Within PET-OMat-S (machine-learned potential), HfTaGe4 in C2/m, #12 is found to have a softest optical mode frequency at q = 0 (negative if unstable) of 89.78 1/cm.